SnReTe4 [P-6m2]; rev-vdW-DF2; volume of the unit cell (Z = 1) 170.0 Å³; volume per atom 28.33 Å³
AuAg2Cs3 [Immm]; DFT-PBE; cell volume V (Z = 2) 666.7 Å³; volume per atom 55.56 Å³
Al2CuIr [Fm-3m]; vdW-DF3-opt2; cell volume (Z = 4) 214.9 Å³; volume per atom 13.43 Å³
YAg2Sr [Fm-3m]; DFT-HSE06; unit cell volume 429.7 Å³; number of formula units Z 4
BiIn2P [P-4m2]; DFT (LDA); unit cell volume 122.9 Å³; number of atoms in the cell 4
V11W2 [R-3m]; DFT-r2SCAN; unit cell volume (hexagonal axes, 39 atoms) 542.1 Å³
CuGaBr4 [C2]; DFT-PBEsol; unit cell volume (Z = 2) 346.9 Å³
ordered Mg0.5Cd0.25Zn0.25Se [Amm2]; DFT (LDA); cell volume (16 atoms) 398.9 Å³; volume per atom 24.93 Å³
zinc-blende aluminum phosphide; RPBE+D3; volume of the conventional unit cell 165.2 Å³; number of atoms in the cell 8
PaDyO4 [P42/mmc]; DFT-r2SCAN; unit cell volume 307.7 Å³; number of formula units Z 4; volume per atom 12.82 Å³
Ag3Pd2Sr [Imm2]; DFT-r2SCAN; cell volume (12 atoms) 235.3 Å³; volume per atom 19.61 Å³
Cd3ZnS3Se [P1]; DFT-PBEsol; unit cell volume 193.0 Å³; number of formula units Z 1
Ir3Ta2Hf3C [P63/mcm]; DFT-r2SCAN; unit cell volume (Z = 2) 292.7 Å³
ordered Cd0.5Mg0.5Mo0.5W0.5O4 [P2]; PET-MAD-S 1.6 (machine-learned potential); unit cell volume (12 atoms) 140.5 Å³
SnTiScN [P63mc]; DFT-PBEsol; conventional cell volume (Z = 2) 121.4 Å³
TlBiS2 [R-3m]; vdW-DF-cx; volume of the conventional unit cell (hexagonal axes, Z = 3) 317.8 Å³
Al3Mn2 [P4132]; DFT-r2SCAN; volume of the conventional unit cell 279.4 Å³; number of formula units Z 4
Ir3Ru [R-3m]; SevenNet-0 (machine-learned potential); unit cell volume (hexagonal axes) 173.2 Å³; number of atoms in the cell 12
NbTiGe4 [F222]; r2SCAN+SOC; volume of the conventional unit cell (Z = 4) 384.3 Å³; volume per atom 16.01 Å³
Sn2Hf6Ge [P-62m]; SevenNet-0 (machine-learned potential); volume of the unit cell 193.1 Å³; number of formula units Z 1; volume per atom 21.45 Å³
LiSbSe2 [R-3m]; revPBE0; conventional cell volume (hexagonal axes, Z = 3) 279.6 Å³
strontium azide (Sr(N3)2) [C2/c]; r2SCAN+rVV10; unit-cell volume 399.8 Å³; number of formula units Z 4
Pb5SnSeTeS4 [Pm]; PET-OMat-S (machine-learned potential); cell volume 350.9 Å³; number of formula units Z 1; volume per atom 29.24 Å³
Pt2PbTe3 [P3m1]; DFT-PBE; unit cell volume 160.0 Å³; number of atoms in the cell 6; volume per atom 26.67 Å³
ZrNiGe [P63mc]; DFT-PBEsol; cell volume (Z = 2) 93.11 Å³
SnFe4Zr2C [P4/mmm]; PET-MAD-S 1.6 (machine-learned potential); unit cell volume (8 atoms) 104.8 Å³; volume per atom 13.09 Å³
Ca5PdCu4 [P4/mmm]; DFT-r2SCAN; unit cell volume (10 atoms) 219.9 Å³
Pb2Os5Na3 [P-3m1]; DFT-r2SCAN; unit cell volume 1742 Å³; number of atoms in the cell 80
wurtzite cadmium selenide [P63mc]; MACE-MPA-0 (machine-learned potential); volume of the unit cell 121.2 Å³; number of atoms in the cell 4; volume per atom 30.30 Å³
MnNiF6 [R-3]; r2SCAN+U; volume of the unit cell (hexagonal axes, 24 atoms) 275.0 Å³
SrNa2AsF [P4/mmm]; DFT-r2SCAN; cell volume (5 atoms) 105.0 Å³
VW2Ti3N6 [Amm2]; DFT-r2SCAN; unit cell volume 229.3 Å³; number of formula units Z 2